[r²SCAN+rVV10 with HSE06 band edges] film of cubic ZnS(100) on B6O(01-12): valence band step from B6O to ZnS = -0.93 eV, conduction band step from B6O to ZnS = -0.33 eV
[r²SCAN+rVV10] BeAl2Te3Se (space group P1, triclinic) (remark: doubtful): harmonic mean of the directional hole effective masses = 0.361 mₑ
[r²SCAN+rVV10] LaPTe (space group Pnma, orthorhombic): b-axis hole effective mass = 0.96 mₑ, effective hole mass along the crystallographic c axis = 2.4 mₑ, hole mass along the a-axis = 2.7 mₑ
[r²SCAN+rVV10] As2TeS2 (space group C2/m, monoclinic): enthalpy of formation = -0.1 eV per atom
[r²SCAN] Mg3InN (space group Pm-3m, cubic): shear modulus μ = 51 GPa, E-modulus = 125 GPa
[Stillinger-Weber (force field)] Hg2Zn4Se3Te3 (space group P3m1, trigonal): lowest optical phonon frequency at Γ (imaginary shown as negative) = 24.47 cm⁻¹
[r²SCAN] NiRhPt (space group Cm, monoclinic): shear modulus μ = 108 GPa, E-modulus = 281 GPa, Poisson's ratio σ = 0.30, mass per unit volume = 14.7 g cm⁻³, bulk modulus under hydrostatic loading = 237 GPa, elastic anisotropy (universal index) = 0.41
[r²SCAN+rVV10] Bi8AuAsCl9 (space group P21/c): ⟨q_Bader⟩(Bi) = 0.87 e, ⟨q_Bader⟩(Au) = -0.59 e, ⟨q_Bader⟩(As) = -0.45 e, ⟨q_Bader⟩(Cl) = -0.66 e